First-principles data

- rhombohedral Cd5S3SeTe (R3m): PBEsol conventional cell volume (hexagonal axes) 817.4 Å³, number of formula units Z 3
- hexagonal Ta2Nb2MoP5 (tantalum niobium molybdenum phosphide) (P-6m2): AM05 conventional cell volume (10 atoms) 151.2 Å³, volume per atom 15.12 Å³
- HfN (P63/mmc): PBE conventional cell volume 46.99 Å³, number of formula units Z 2
- orthorhombic Pb3SO6 (Cmcm): rVV10 conventional cell volume (Z = 4) 732.7 Å³, volume per atom 18.32 Å³
- tetragonal Al2IrO6 (aluminum iridium oxide) (P4_2/mnm): r2SCAN conventional cell volume (Z = 2) 170.5 Å³
- monoclinic Ag2RuNbO6 (silver ruthenium niobium oxide) (C2): r2SCAN conventional cell volume (40 atoms) 541.6 Å³, volume per atom 13.54 Å³
- monoclinic Pb6Se5Te (C2/m): PBEsol conventional cell volume (24 atoms) 701.8 Å³
- cubic intermetallic Mg2PtZn (Fm-3m): WC conventional cell volume (16 atoms) 257.4 Å³